Simulation summary

formula	space group	method	result
SnGe7P16	Pm	DFT-r2SCAN	conventional cell volume 554.2 Å³; number of formula units Z 1
AsAu$_2$O$_8$P	C2	SevenNet-l3i5 (machine-learned potential)	conventional cell volume (24 atoms) 381.2 Å³